{"formula": "LaCoO3", "sg": "C2/c", "xc": "HSE", "unit-cell volume (Z = 4) [Å³]": 226.4, "volume per atom [Å³]": 11.32}
{"formula": "In3Al2P3As2", "sg": "Cm, no. 8", "xc": "r²SCAN", "unit-cell volume (20 atoms) [Å³]": 488.9}
{"formula": "LaRh3B", "sg": "Pm-3m, no. 221", "xc": "r²SCAN", "unit-cell volume (Z = 1) [Å³]": 77.19}
{"formula": "CsLaS2", "sg": "R-3m, no. 166", "xc": "r²SCAN", "unit-cell volume (hexagonal axes, Z = 3) [Å³]": 394.5}
{"formula": "Ba4Ge4H", "sg": "Pmc21", "xc": "r2SCAN+rVV10", "unit-cell volume (18 atoms) [Å³]": 524.9}
{"formula": "Fr2RbH3", "sg": "I4/mmm, no. 139", "xc": "r²SCAN", "unit-cell volume (Z = 2) [Å³]": 385.2}
{"formula": "NbO2F", "sg": "Imma", "xc": "r²SCAN", "unit-cell volume [Å³]": 243.4, "number of formula units Z": 4}
{"formula": "VSb2", "sg": "I4/mcm, no. 140", "xc": "GGA-PBE", "unit-cell volume (12 atoms) [Å³]": 244.3, "volume per atom [Å³]": 20.36}